Calculated properties

Sr2K3TlO4 [#8] by rVV10 → cell volume V 433.3 Å³, number of formula units Z 2, volume per atom 21.66 Å³